DFT results

| compound | space group | case | method | remark | result |
|---|---|---|---|---|---|
| B3PAsSb | #156 | +1.6% [0001] uniaxial strain, lateral dimensions fixed | r2SCAN meta-GGA | - | mean nearest-neighbour distance 2.061 Å; shortest bond length from Sb to its first coordination sphere 2.179 Å; longest Sb bond length in the first coordination shell 2.317 Å |
| (100)-oriented ordered Ga0.2Al0.8P0.8As0.2 surface | #44 | thickness t = 5.8 Å | HSE06 hybrid DFT | - | mean nearest-neighbour distance 2.347 Å; slab thickness between the outermost nuclei 4.475 Å; minimum interatomic distance 2.316 Å |
| KBaAs | #189 | keeping the KBaSb lattice | r2SCAN meta-GGA | - | mean nearest-neighbour distance 3.517 Å; mean bond length between the As site and its 9 nearest neighbours 3.625 Å |
| (10-10)-oriented MgSn5 surface | #189 | thickness t = 19.7 Å | DFT (PBEsol) | - | mean nearest-neighbour distance 3.115 Å; slab thickness between the outermost nuclei 17.54 Å; minimum interatomic distance 3.062 Å |
| (110)-oriented IrPtGe4 surface | #141 | thickness t = 8.4 Å | r2SCAN meta-GGA | - | mean nearest-neighbour distance 2.518 Å; slab thickness between the outermost nuclei 6.503 Å; minimum interatomic distance 2.442 Å |
| GaAl3BP5 | #160 | keeping the GaAl3BAs5 lattice | r2SCAN meta-GGA | - | mean nearest-neighbour distance 2.328 Å; avg. 1NN shell distance (P site) 2.391 Å |
| Zr4CN2O | #10 | keeping the Ti4CN2O lattice | r2SCAN meta-GGA | - | mean nearest-neighbour distance 2.120 Å; mean bond length between the Zr site and its 6 nearest neighbours 2.134 Å |
| CrGeAl2 | #139 | shear strain of +1.8% between the [100] and [001] directions | DFT (PBEsol) | - | mean nearest-neighbour distance 2.649 Å; shortest bond length from Al to its first coordination sphere 2.645 Å; longest Al bond length in the first coordination shell 2.792 Å |
| Cu2Te2S | #12 | keeping the Ag2Te2S lattice | r2SCAN meta-GGA | doubtful: a control may not isolate what it is meant to, or may not be quite as described | mean nearest-neighbour distance 2.456 Å; avg. 1NN shell distance (Cu site) 2.685 Å |
| BaMoS4 | #88 | under biaxial strain of +2.4% in the (001) plane, other dimensions fixed | HSE06 hybrid DFT | - | mean nearest-neighbour distance 2.369 Å; shortest bond length from S to its first coordination sphere 2.179 Å; longest S bond length in the first coordination shell 2.179 Å |
| TiNiCo2 | #123 | keeping the TiRhCo2 lattice | r2SCAN meta-GGA | doubtful | mean nearest-neighbour distance 2.573 Å; mean bond length between the Ni site and its 12 nearest neighbours 2.579 Å |
| Mg3Ir2Ag | P4/mmm | (110) surface, 9.0 Å film | r2SCAN meta-GGA | - | mean nearest-neighbour distance 2.675 Å; slab thickness between the outermost nuclei 7.103 Å; minimum interatomic distance 2.606 Å |
| CrB-type YGe | - | under biaxial strain of +1.6% in the (001) plane, other dimensions fixed | r2SCAN meta-GGA | - | mean nearest-neighbour distance 2.852 Å; shortest bond length from Ge to its first coordination sphere 2.706 Å; longest Ge bond length in the first coordination shell 3.261 Å |
| ordered YP0.2As0.8 | #71 | under biaxial strain of +2.4% in the (001) plane, other dimensions fixed | r2SCAN meta-GGA | - | mean nearest-neighbour distance 2.924 Å; shortest bond length from P to its first coordination sphere 2.896 Å; longest P bond length in the first coordination shell 2.968 Å |
| HfPd4Al3 | R-3m | (11-20) surface, 4.4 Å film | r2SCAN meta-GGA | - | mean nearest-neighbour distance 2.602 Å; slab thickness between the outermost nuclei 2.210 Å; minimum interatomic distance 2.584 Å |
| (110)-oriented Ag3Al5 surface | #123 | thickness t = 8.1 Å | r2SCAN meta-GGA | - | mean nearest-neighbour distance 2.801 Å; slab thickness between the outermost nuclei 6.026 Å; minimum interatomic distance 2.783 Å |